DFT results

crystal; space group; case; theory; calculated band gap [eV]
TaRuIrAl intermetallic; No. 47; at the lattice parameters of TaRuIrCo; HSE; 0.00
Sc8RuCu2 intermetallic; No. 12; -; r²SCAN; 0.00
Os2ZrSn intermetallic; No. 225; -; r²SCAN; 0.57
In2HfF11 (indium hafnium fluoride); No. 72; -; HSE; 3.00
Hf8CoAu2 intermetallic; No. 12; -; r²SCAN; 0.00
Ca3Pd7P2 (calcium palladium phosphide); No. 65; -; HSE; 0.00
Ca3Zn4Ge4 (calcium zinc germanide); No. 71; -; r²SCAN; 0.00
Pb4AtBr7; No. 156; -; r²SCAN+rVV10; 2.29